First-principles data

## Cu3Au-type Pt3Cd
SG4 results
cell volume V: 62.92 Å³
number of formula units Z: 1

## PbTe2 (space group I4/mcm)
DFT-PBEsol results
unit-cell volume (Z = 4): 382.8 Å³

## ordered Hf0.5Ti0.5Ge (space group Pmma)
DFT-PBEsol results
volume of the conventional unit cell (8 atoms): 135.7 Å³

## Zr3NbN4 (space group R-3m)
PET-OMat-S (machine-learned potential) results
volume of the unit cell (hexagonal axes): 284.0 Å³
number of atoms in the cell: 24

## PbSnI6 (space group R3)
PBE+D3(BJ) results
unit cell volume (hexagonal axes, Z = 3): 980.0 Å³

## K2CdGeSe4 (space group I-42m)
DFT (r2SCAN) results
unit cell volume (Z = 2): 444.5 Å³

## TaTi2N3 (space group R32)
DFT (r2SCAN) results
unit cell volume (hexagonal axes, Z = 3): 182.2 Å³

## InCr4NiSe8 (space group F-43m)
DFT-PBEsol results
remark: doubtful
cell volume V: 1131 Å³
number of formula units Z: 4

## MnNi6Sn (space group P4/mmm)
DFT (r2SCAN) results
unit cell volume (8 atoms): 95.42 Å³

## VNiAs (space group Pnma)
r2SCAN+rVV10 results
cell volume (12 atoms): 157.1 Å³

## FeAs2 (space group Pnnm)
DFT-PBEsol results
volume of the conventional unit cell: 88.55 Å³
number of formula units Z: 2
volume per atom: 14.76 Å³

## rhodium monoboride (RhB) (space group Fm-3m)
DFT (r2SCAN) results
conventional cell volume (8 atoms): 83.60 Å³

## Co2YSi2 (space group I4/mmm)
PET-OMAD-S (machine-learned potential) results
cell volume: 141.9 Å³
number of atoms in the cell: 10

## Ga3PAs2 (space group P63mc)
DFT-PBEsol results
conventional cell volume: 261.2 Å³
number of atoms in the cell: 12
volume per atom: 21.77 Å³

## YZrGa3 (space group Immm)
DFT (r2SCAN) results
volume of the unit cell (20 atoms): 400.6 Å³

## TlBa2SbO6 (space group C2/m)
DFT (r2SCAN) results
volume of the unit cell: 298.8 Å³
number of formula units Z: 2

## Zr3Al3C5 (space group P63/mmc)
DFT (r2SCAN) results
unit cell volume (22 atoms): 268.4 Å³
volume per atom: 12.20 Å³

## dinickel diphosphate (Ni2P2O7) (space group P-31m)
r2SCAN+U results
conventional cell volume (11 atoms): 128.9 Å³

## Mo2Co (space group I4/mcm)
SG4 results
unit cell volume: 163.5 Å³
number of atoms in the cell: 12

## KHfTe2 (space group R3m)
hybrid DFT (HSE06) results
unit cell volume (hexagonal axes): 371.8 Å³
number of formula units Z: 3

## YIrH6 (space group R-3m)
DFT (LDA) results
unit cell volume (hexagonal axes): 187.7 Å³
number of atoms in the cell: 24

## Ga4TeSeS2 (space group R3m)
HSE06+D3(BJ) results
cell volume (hexagonal axes): 563.2 Å³
number of formula units Z: 3

## MoFe17NiAs10 (space group P2)
DFT (r2SCAN) results
volume of the conventional unit cell (29 atoms): 411.2 Å³

## Ca3W2O9 (space group R-3m)
PBEsol+D3(BJ) results
cell volume V (hexagonal axes): 486.4 Å³
number of atoms in the cell: 42
volume per atom: 11.58 Å³

## potassium iodide (KI) (space group Fm-3m)
HSEsol results
unit cell volume (Z = 4): 346.6 Å³

## K13Fe4O17 (space group P-1)
DFT (r2SCAN) results
unit-cell volume: 595.3 Å³
number of atoms in the cell: 34
volume per atom: 17.51 Å³

## CuMgS2 (space group C2/m)
MACE-MPA-0 (machine-learned potential) results
volume of the unit cell: 143.0 Å³
number of formula units Z: 2

## Li3O2 (space group R-3m)
DFT-PBEsol results
remark: doubtful
unit-cell volume (hexagonal axes): 210.3 Å³
number of atoms in the cell: 15

## beta-HGaO2
PET-OMAD-S (machine-learned potential) results
conventional cell volume: 62.81 Å³
number of formula units Z: 2

## half-Heusler titanium cobalt antimonide (space group F-43m)
WC results
conventional cell volume: 197.0 Å³
number of formula units Z: 4

## Sn4GeS4Se6 (space group P3m1)
HSE06+D3 results
volume of the unit cell: 368.6 Å³
number of formula units Z: 1

## LaPdBi (space group F-43m)
DFT (r2SCAN) results
unit cell volume: 332.1 Å³
number of formula units Z: 4